- Mn3VS6 (space group R3): r2SCAN magnetization 0.92 T, P(E_F) 100 %
- AgPSe₃F₆ (space group C2/m, No. 12): r2SCAN+rVV10 elastic tensor component C11 57.2 GPa, elastic tensor component C12 11.7 GPa, elastic tensor component C13 20.3 GPa, elastic tensor component C22 46.6 GPa, elastic tensor component C23 25.3 GPa, elastic tensor component C33 44.6 GPa
- Zr₄GaSn (space group P4/mcc, No. 124): r2SCAN principal EFG component V_zz at the Zr site 5.76 ×10²¹ V/m², asymmetry parameter of the electric field gradient at Zr 0.38, size of the Zr NMR quadrupolar coupling C_Q 24.5 MHz, Zr NQR frequency ν_NQR (highest line) 7.16 MHz, principal EFG component V_zz at the Ga site 7.33 ×10²¹ V/m², asymmetry parameter of the electric field gradient at Ga 0.00
- Ag(111)/Cu₂GeS₃(010): r2SCAN+rVV10 with HSE06 band edges (remark: this method failed a lab check: a barrier's change between two metals on one substrate) n-type Schottky barrier 0.567 eV, p-type Schottky barrier 0.663 eV